Simulation summary

Crystal, Space group, Case, Functional, Remark, Result
Ta3Co3Cu4, P3m1, -, GGA-PBEsol, -, ΔEf 0.29 eV per atom
KSnAs, P6_3mc, -, r2SCAN+rVV10, -, K root mean square displacement (1D RMSD) at 298 K 0.151 angstrom; Sn root mean square displacement (1D RMSD) at 298 K 0.122 angstrom; As root mean square displacement (1D RMSD) at 298 K 0.123 angstrom
corundum (Al2O3), -, Ga_Al–Mg_Al pair, HSE, shallow levels aren't counted, maximum stable defect charge q 2 e
Rb2Cu3HgF12, C2/m, -, r²SCAN, -, Cu spin moment magnitude (with SOC) 1.04 μ_B; total spin moment M_spin with spin–orbit coupling (SOC) 1.50 μB per formula unit
Al3P2As, I-4m2, +3% (001) biaxial strain, LDA, -, calculated direct band gap 1.562 eV
Fm-3m PbTe(111) on Pnma SnSe(100), -, -, r2SCAN+rVV10, -, work of separation (WoS) 0.367 J/m2; minimum atom–atom distance between film and substrate 3.42 angstrom; interface dipole 0.213 eV
Ti3W(PO4)6, R3, "Al_Ti center, 3a position (0, 0, 0), optimal growth conditions for forming this defect", r2SCAN with HSE06 band edges, further charges may be stable, defect formation energy of the -1 charge state for EF at the valence band edge 2.60 eV
ThGeTe, I4/mmm, CB electrons, HSE06 + SOC, -, maximum S²σ/τ at 300 K 60 ×10¹⁰ W/(m K² s); maximum S²σ/τ at 600 K 89 ×10¹⁰ W/(m K² s)
Sr3MnTiO7, I4mm, evaluated at temperature T = 600 K, r2SCAN+U, -, κ_lat 3.3 W/(m·K); isotopically pure κph 3.3 W/(m·K); lattice thermal conductivity at a grain size of 100 nm 2.9 W/(m·K); lattice thermal diffusivity αL 1.1 mm²/s; CV/V 3.12 MJ/(m³ K); heat-capacity-weighted anharmonic linewidth-to-frequency ratio in percent 6.5
FeRhSbO6, P-31c, -, r2SCAN+U, -, calculated band gap Eg of the nonmetallic spin channel 1.69 eV
BaCuInS3, Cmcm, -, r2SCAN shifted to the HSE06 gap, -, calculated energy difference ΔE (absorption onset minus band gap) 0.14 eV; direct absorption edge (α = 10 μm⁻¹) 2.60 eV; coefficient of direct absorption for 589 nm light 4.5 per μm; ideal PCE at 0.5 μm absorber thickness (direct transitions only) 28.4 %
AgCuOTe, P4/nmm, -, r²SCAN, -, Cu spin moment magnitude (with SOC) 0.53 μ_B
KAuH, C2/m, -, r2SCAN + SOC, -, spin splitting ΔEVB 0.00 meV; spin-splitting parameter α of the valence band 0.00 eV Å; spin splitting ΔCB 0.00 meV; conduction-band spin-splitting coefficient α 0.00 eV Å
Sc2GeTe4, C2/m, -, HSE06 + SOC, -, intrinsic conductivity per relaxation time σ/τ at 300 K along the least conductive axis 4.2e-06 ×10¹⁸ per Ω m s; intrinsic conductivity per relaxation time σ/τ at 600 K along the least conductive axis 0.010 ×10¹⁸ per Ω m s; intrinsic conductivity per relaxation time σ/τ at 900 K along the least conductive axis 0.16 ×10¹⁸ per Ω m s
WPd6Zn, P4/mmm, -, r²SCAN, -, plasma energy ħω_p 2.51 eV; r.m.s. Fermi speed 3.15 ×10⁵ m/s; ρλ 28.6 ×10⁻¹⁶ Ω m²; minimum plasma energy ħω_p 1.86 eV; highest plasma frequency ωp in any direction 2.78 eV; ρλ along the most favorable axis 23.5 ×10⁻¹⁶ Ω m²
amorphous As27Se43S30, -, -, r2SCAN+rVV10, a learned potential made the glass, "cv (harmonic, 500 K) 0.380 J/g·K; cv (harmonic, 600 K) 0.383 J/g·K"
TlScSn2Br8, P-1, -, r2SCAN+rVV10, -, minimum Sc–Br interatomic distance 2.62 angstrom; minimum Sn–Br interatomic distance 2.73 angstrom; minimum Tl–Br interatomic distance 3.22 angstrom
YBiO3, R3c, N_O center, HSE, further charges may be stable, E(+3/-1) - E_VBM 1.17 eV; E_CBM - E(+3/-1) 3.13 eV
Tl2PbNpF8, I-4m2, -, r2SCAN+U, -, number of electrons in occupied 6p states per Pb atom 0.6; VBM-referenced center of mass of the occupied Pb 6p partial DOS -4.27 eV; number of electrons in occupied 6d states per Np atom 1.1; VBM-referenced center of mass of the occupied Np 6d partial DOS -4.60 eV; number of electrons in occupied 5f states per Np atom 3.6; VBM-referenced center of mass of the occupied Np 5f partial DOS -1.00 eV
SnTaS2, P6_3/mmc, (0001) surface plane, r2SCAN+rVV10, -, surface energy 0.58 J/m2
NaSO2, P2/c, -, r²SCAN, -, effective electron mass at 3° to the [101] direction 0.71 m_0; electron effective mass along [10−1] 13 m_0; conduction-band effective mass along b 14 m_0
CuAu-ordered CuAlSe2, P-4m2, holes, HSE06 + SOC, -, thermoelectric power at 900 K and a carrier density of 1e+18 cm⁻³ 691 μV K⁻¹; thermoelectric power at 900 K and a carrier density of 1e+19 cm⁻³ 494 μV K⁻¹; thermoelectric power at 900 K and a carrier density of 1e+20 cm⁻³ 303 μV K⁻¹; thermoelectric power at 900 K and a carrier density of 1e+21 cm⁻³ 143 μV K⁻¹
zinc-blende ZnO, -, -, r²SCAN, -, average ħω_LO 69 meV
CrFe5Ir6, Immm, -, r²SCAN, -, Cr spin moment magnitude (with SOC) 2.56 μ_B; Fe spin moment magnitude (with SOC) 3.22 μ_B